Calculated properties

Al3Au4MgBa2 in P-4m2, no. 115 was studied in r²SCAN, where its unscreened Drude plasma frequency ħω_p equals 4.14 eV, its smallest eigenvalue of the unscreened plasma frequency tensor equals 3.56 eV, its lowest plasmon frequency equals 8.15 eV, its plasmonic quality factor −ε1/ε2 at 633 nm equals 0.58, its percentage of solar radiation absorbed by an opaque slab equals 33 % and its luminous transmittance of a 10 nm thick film equals 29 %.

Within r²SCAN, Fe10O11 in P-1, no. 2 (remark: not the ground state) is found to have a density of states N(E) averaged over approximately EF ± 0.4 eV of 0.281 states/eV per atom, a spin polarization near the Fermi level of -99.94 % and a largest atomic spin magnetic moment of 3.737 μB.

Te substituting for S in Nb5S4 in I4/m (1 in 12) was studied in HSE12s, where its density of states N(E) averaged over approximately EF ± 0.4 eV equals 0.384 states/eV per atom.

Within PBE0, the Zr_Al–Ge_Al center in w-AlN (remark: the host may rearrange around Ge_Al–Zr_Al(-2)) is found to have a charge-state transition level (−1/−2) referenced to the VBM of 5.66 eV.

Within r2SCAN+U, NiLuF6 in C2/m, no. 12 is found to have a TCW of 4.2 K.

GaIrRuHf in F-43m, no. 216 was studied in r²SCAN, where its Pugh's ratio B/G equals 2.00, its longitudinal sound velocity equals 5.13 km/s, its transverse speed of sound equals 2.81 km/s, its Debye velocity equals 3.13 km/s, its Debye characteristic temperature equals 376 K and its minimum lattice contribution to the thermal conductivity equals 0.97 W/(m K).

Al on Ti's site in TiS2 in R-3m (in the growth that favours it most) was studied in r2SCAN+rVV10 with HSE06 band edges, where its defect formation energy at mid-gap equals 0.68 eV.

The (101) surface of SnZn2GeN4 in I-4, no. 82 (outermost layer half a layer of Zn, subsurface N and Zn) was studied in r²SCAN, where its work function φ equals 5.50 eV.

Mo2C in R-3m was studied in r²SCAN, where its interband contribution to ε2 at 3 eV equals 22 and its interband contribution to ε2 at 5 eV equals 14.

Within r²SCAN, Bi2IrHf4 in I4/mcm, no. 140 is found to have a Bi 6p orbital occupancy per atom of 3.6 and a centroid of the occupied Bi 6p PDOS (EF = 0) of -3.18 eV.

Within HSE, Mo_Cr in Al3Cr in I4/mmm, no. 139 (substituted fraction x = 1/8) is found to have a density of states N(E) averaged over approximately EF ± 0.4 eV of 0.215 states/eV per atom, a spin polarization near the Fermi level of -8.24 %, a total magnetization of the cell of 1.454 μB and a largest atomic spin magnetic moment of 3.549 μB.

Within r2SCAN+U, MnAg3F8 in R-3, no. 148 is found to have a phonon contribution to the Helmholtz free energy (T = 50 K) of 43 meV/atom, a phonon contribution to the Helmholtz free energy (T = 100 K) of 39 meV/atom, a phonon contribution to the Helmholtz free energy (T = 200 K) of 21 meV/atom, a phonon contribution to the Helmholtz free energy (T = 298 K) of -7 meV/atom, a phonon contribution to the Helmholtz free energy (T = 600 K) of -131 meV/atom and a phonon contribution to the Helmholtz free energy (T = 1000 K) of -353 meV/atom.